According to r2SCAN + spin-orbit coupling, SrCu$_{2}$GeS$_{4}$ (space group P3$_{2}$21) has a σ/τ at zero doping and T = 900 K of 0.00063 ×10¹⁸ per Ω m s.